Calculated properties

| Formula | Symmetry | Theory | Result |
|---|---|---|---|
| tetragonal RhTiHf | #129 | DFT (r2SCAN) | nearest neighbours (Ti–Rh) 2.68 Å; nearest neighbours (Hf–Rh) 2.83 Å |
| CaRhSi | P4/nmm | DFT (r2SCAN) | nearest neighbours (Rh–Si) 2.42 Å; nearest neighbours (Ca–Rh) 3.08 Å |
| tetragonal Ta<sub>2</sub>CuLaO<sub>7</sub>Cl | #123 | DFT (r2SCAN) | nearest neighbours (Ta–O) 1.78 Å; nearest neighbours (Cu–O) 1.82 Å; nearest neighbours (La–O) 2.66 Å; nearest neighbours (Cu–Cl) 2.74 Å |
| orthorhombic Au<sub>4</sub>RbCs<sub>3</sub> | #47 | DFT (r2SCAN) | nearest neighbours (Rb–Au) 3.58 Å; nearest neighbours (Cs–Au) 3.65 Å |
| K4Na2BiSb | P-6m2 | r2SCAN+rVV10 | nearest neighbours (Na–Bi) 3.25 Å; nearest neighbours (Na–Sb) 3.25 Å; nearest neighbours (K–K) 3.57 Å; nearest neighbours (K–Sb) 3.66 Å |
| orthorhombic Al<sub>2</sub>Ga<sub>5</sub>Zn<sub>4</sub> | #71 | DFT (r2SCAN) | nearest neighbours (Zn–Zn) 2.39 Å; nearest neighbours (Zn–Ga) 2.62 Å; nearest neighbours (Ga–Al) 2.71 Å |
| orthorhombic Ru<sub>5</sub>Zr<sub>2</sub>Si<sub>3</sub> | #36 | DFT (r2SCAN) | nearest neighbours (Ru–Si) 2.35 Å; nearest neighbours (Zr–Si) 2.72 Å; nearest neighbours (Zr–Ru) 2.78 Å |
| OsBr5 | P-1 | r2SCAN+rVV10 | nearest neighbours (Os–Br) 2.39 Å |
| Ag2Cr3NbS8 | P2221 | DFT (r2SCAN) | nearest neighbours (Cr–S) 2.41 Å; nearest neighbours (Nb–S) 2.42 Å; nearest neighbours (Ag–S) 2.43 Å |
| triclinic CdPbAs<sub>2</sub>O<sub>7</sub> | #2 | DFT (r2SCAN) | nearest neighbours (As–O) 1.66 Å; nearest neighbours (Cd–O) 2.24 Å; nearest neighbours (Pb–O) 2.54 Å |
| rhombohedral Pd<sub>3</sub>Se<sub>8</sub> | #148 | DFT (r2SCAN) | nearest neighbours (Se–Se) 2.34 Å; nearest neighbours (Pd–Se) 2.58 Å |
| Cu3V2F12·12H2O | P-1 | r2SCAN+U | nearest neighbours (O–H) 0.97 Å; nearest neighbours (H–F) 1.56 Å; nearest neighbours (V–F) 1.89 Å; nearest neighbours (Cu–O) 1.94 Å |